r2SCAN meta-GGA run on CePt3B (P4mm) finished: cell volume = 82.10 Å³, number of formula units Z = 1
r2SCAN meta-GGA run on Ti2Ta4Ge3C3 (C2/c) finished: cell volume = 663.4 Å³, number of formula units Z = 4, volume per atom = 13.82 Å³
rVV10 run on C20H16Cl4Cu4P4 (P-1) finished: cell volume (Z = 1) = 604.5 Å³
r2SCAN meta-GGA run on BiGaO3 (Pnma) finished: cell volume (Z = 4) = 233.4 Å³
PET-OMAD-S (machine-learned potential) run on YTiMoIr2 (I-4m2) finished: cell volume (10 atoms) = 188.6 Å³
GGA-PBEsol run on Rb2PtI6 (Fm-3m) finished: cell volume = 1384 Å³, number of atoms in the cell = 36, volume per atom = 38.44 Å³
r²SCAN+rVV10 run on CuAgIn2Se4 (I-4) finished: cell volume (16 atoms) = 413.4 Å³, volume per atom = 25.84 Å³
r²SCAN+rVV10 run on SiP (P-3m1) finished: cell volume (Z = 2) = 82.96 Å³, volume per atom = 20.74 Å³